compound, symmetry, functional, computed smallest direct gap [eV]
Rb2MnCl6, Fm-3m, r2SCAN+U+rVV10, 1.14